Simulation summary

beta-Si3N4, complex of a Mg dopant on a Si site and O at an interstitial site (Mg_Si–O_i)
functional: r²SCAN
remark: the host may rearrange around Mg_Si–O_i(-4); Mg_Si–O_i(-4) may not be converged; Mg_Si–O_i can rearrange into a lower defect
metastable transition level above valence band (-3/-4): 2.45 eV

monoclinic HfO2, complex of a F dopant on an O site and a S dopant on an O site (F_O–S_O)
functional: r²SCAN
remark: F_O–S_O(+7) is lower with its parts further apart; F_O–S_O(+7) may not be converged; a level of F_O–S_O may be missing
metastable transition level above valence band (+7/+6): 0.39 eV

rutile SnO2 in P4_2/mnm, complex of a Nb dopant on a Sn site and a vacant Sn site (Nb_Sn–Va_Sn)
functional: HSE06
remark: the host may rearrange around Nb_Sn–v_Sn(0); Nb_Sn–v_Sn can rearrange into a lower defect
metastable transition level above valence band (0/-1): 2.17 eV
metastable transition level below conduction band (0/-1): 0.67 eV

monoclinic ZrO2, complex of a C dopant on an O site and a Ge dopant on a Zr site (C_O–Ge_Zr)
functional: HSE06
metastable transition level above valence band (+2/+1): 3.66 eV
metastable transition level below conduction band (+2/+1): 1.54 eV
metastable transition level above valence band (+1/0): 3.24 eV
metastable transition level below conduction band (+1/0): 1.97 eV
metastable transition level above valence band (0/-1): 3.37 eV
metastable transition level below conduction band (0/-1): 1.84 eV

MgO, complex of a vacant Mg site and H at an interstitial site (Va_Mg–H_i)
functional: HSE06
metastable transition level above valence band (-2/-3): 5.94 eV
metastable transition level below conduction band (-2/-3): 0.60 eV